First-principles data

compound  symmetry  system  functional  result
tetragonal Ta2RhNiCu2Al2  P-4m2, #115  on the lattice of Hf2RhNiCu2Al2  SG4  DOS within ~0.2 eV of EF 0.346 states/eV per atom
tetragonal Hf3Zr2CN4 (110)  I4mm, #107  4.5 Å film  GGA-PBEsol  DOS within ~0.2 eV of EF 0.491 states/eV per atom
tetragonal ZrTi2Ag  P4/mmm, #123  -  HISS  DOS within ~0.2 eV of EF 0.686 states/eV per atom; average Fermi velocity 2.750 10⁵ m/s
monoclinic CoMnS3  P21/m, #11  -  mBEEF  DOS within ~0.2 eV of EF 0.413 states/eV per atom; spin polarisation of the electronic states near the Fermi level -35.40 %; largest local magnetic moment (spin contribution) 2.651 μB
RuCo2NiSi2  P3m1  -  DFT-LDA  DOS within ~0.2 eV of EF 0.838 states/eV per atom; spin polarisation of the electronic states near the Fermi level -8.24 %; polycrystalline shear modulus in the Voigt-Reuss-Hill approximation 60.08 GPa; Young's modulus (Voigt–Reuss–Hill average) 167.6 GPa; C11 393.4 GPa; C12 263.9 GPa